First-principles data

According to DFT (r2SCAN), tetragonal Ti5SiSb2 in I4/mcm has an unscreened plasma energy of the conduction electrons of 2.50 eV, a smallest eigenvalue of the unscreened plasma frequency tensor of 1.94 eV, a lowest-energy plasmon of 18.27 eV, a solar absorptance at zero transmittance of 47 %, a T_vis of a 10 nm film of 31 % and a spectral width of the hyperbolic regime of 0.00 eV. At the DFT (r2SCAN) level, orthorhombic KPtGe2 in Cmcm shows an unscreened plasma energy of the conduction electrons of 4.08 eV, a smallest eigenvalue of the unscreened plasma frequency tensor of 2.59 eV, a lowest-energy plasmon of 13.05 eV, a Q_LSP (−ε′/ε″) at 633 nm of 0.06, a solar absorptance at zero transmittance of 51 % and a T_vis of a 10 nm film of 38 %. At the DFT (r2SCAN) level, hexagonal Pt2InSb in P-6m2 shows an unscreened plasma energy of the conduction electrons of 6.61 eV, a smallest eigenvalue of the unscreened plasma frequency tensor of 4.58 eV, a lowest-energy plasmon of 14.61 eV, a Q_LSP (−ε′/ε″) at 633 nm of 0.47 and a solar absorptance at zero transmittance of 38 %. At the DFT (r2SCAN) level, Y3SeS2 in P-3m1 shows an unscreened plasma energy of the conduction electrons of 5.39 eV, a smallest eigenvalue of the unscreened plasma frequency tensor of 5.30 eV, a lowest-energy plasmon of 2.97 eV, an above-plasmon transparency window width of 0.00 eV, a Q_LSP (−ε′/ε″) at 633 nm of 3.0 and a solar absorptance at zero transmittance of 25 %. According to DFT (r2SCAN), LaMn2P2 in I4/mmm has an unscreened plasma energy of the conduction electrons of 2.11 eV, a smallest eigenvalue of the unscreened plasma frequency tensor of 1.45 eV, a lowest-energy plasmon of 16.08 eV, a solar absorptance at zero transmittance of 57 %, a T_vis of a 10 nm film of 30 % and a spectral width of the hyperbolic regime of 0.02 eV. According to DFT (r2SCAN), orthorhombic Y3IrSn in Cmcm has an unscreened plasma energy of the conduction electrons of 2.70 eV, a smallest eigenvalue of the unscreened plasma frequency tensor of 2.57 eV, a lowest-energy plasmon of 13.21 eV, a solar absorptance at zero transmittance of 47 %, a T_vis of a 10 nm film of 29 % and a spectral width of the hyperbolic regime of 0.00 eV. At the DFT (r2SCAN) level, MgRu5Si4 in P4/mmm shows an unscreened plasma energy of the conduction electrons of 5.44 eV, a smallest eigenvalue of the unscreened plasma frequency tensor of 3.28 eV, a lowest-energy plasmon of 23.59 eV, a solar absorptance at zero transmittance of 44 %, a T_vis of a 10 nm film of 39 % and a spectral width of the hyperbolic regime of 0.00 eV. According to DFT (r2SCAN), tetragonal BaRh2Ge2 in I4/mmm has an unscreened plasma energy of the conduction electrons of 3.17 eV, a smallest eigenvalue of the unscreened plasma frequency tensor of 2.73 eV, a solar absorptance at zero transmittance of 50 %, a T_vis of a 10 nm film of 32 % and an avg. Im ε_inter for λ from 800 to 2500 nm of 21. According to r²SCAN+rVV10, orthorhombic BaCa3Ni in Pmn2_1 has an unscreened plasma energy of the conduction electrons of 1.74 eV, a smallest eigenvalue of the unscreened plasma frequency tensor of 1.51 eV, a lowest-energy plasmon of 4.78 eV, an above-plasmon transparency window width of 0.00 eV, a Q_LSP (−ε′/ε″) at 633 nm of 0.72 and a solar absorptance at zero transmittance of 37 %. At the DFT (r2SCAN) level, tetragonal Sc3Pd2 in P4/mbm shows an unscreened plasma energy of the conduction electrons of 2.53 eV, a smallest eigenvalue of the unscreened plasma frequency tensor of 2.17 eV, a lowest-energy plasmon of 10.85 eV, a Q_LSP (−ε′/ε″) at 633 nm of 0.48, a solar absorptance at zero transmittance of 41 % and a T_vis of a 10 nm film of 38 %. According to DFT (r2SCAN), tetragonal La2PtIn8 in P4/mmm has an unscreened plasma energy of the conduction electrons of 4.49 eV, a smallest eigenvalue of the unscreened plasma frequency tensor of 3.20 eV, a lowest-energy plasmon of 11.84 eV, a Q_LSP (−ε′/ε″) at 633 nm of 0.41, a solar absorptance at zero transmittance of 32 % and a T_vis of a 10 nm film of 19 %. According to DFT (r2SCAN), La2Pt4InAl3 in P-4m2 has an unscreened plasma energy of the conduction electrons of 4.55 eV, a smallest eigenvalue of the unscreened plasma frequency tensor of 2.70 eV, a lowest-energy plasmon of 12.77 eV, a Q_LSP (−ε′/ε″) at 633 nm of 0.48, a solar absorptance at zero transmittance of 37 % and a T_vis of a 10 nm film of 35 %. At the DFT (r2SCAN) level, orthorhombic Ho3Cu4Sn4 in Immm shows an unscreened plasma energy of the conduction electrons of 3.20 eV, a smallest eigenvalue of the unscreened plasma frequency tensor of 2.53 eV, a lowest-energy plasmon of 14.35 eV, a solar absorptance at zero transmittance of 49 %, a T_vis of a 10 nm film of 24 % and a spectral width of the hyperbolic regime of 0.00 eV. At the DFT (r2SCAN) level, hexagonal Sr2Ni12P7 in P-6 shows an unscreened plasma energy of the conduction electrons of 2.50 eV, a smallest eigenvalue of the unscreened plasma frequency tensor of 1.63 eV, a lowest-energy plasmon of 18.54 eV, a Q_LSP (−ε′/ε″) at 633 nm of 0.27, a solar absorptance at zero transmittance of 43 % and a T_vis of a 10 nm film of 34 %. At the DFT (r2SCAN) level, cubic NbNiRhIn in F-43m shows an unscreened plasma energy of the conduction electrons of 2.47 eV, a lowest-energy plasmon of 14.56 eV, a solar absorptance at zero transmittance of 46 %, a T_vis of a 10 nm film of 22 % and an avg. Im ε_inter for λ from 800 to 2500 nm of 29. According to DFT (r2SCAN), rhombohedral Ti2IrN in R-3m has an unscreened plasma energy of the conduction electrons of 5.30 eV, a smallest eigenvalue of the unscreened plasma frequency tensor of 3.15 eV, a lowest-energy plasmon of 11.96 eV, a Q_LSP (−ε′/ε″) at 633 nm of 0.16, a solar absorptance at zero transmittance of 38 % and a T_vis of a 10 nm film of 20 %.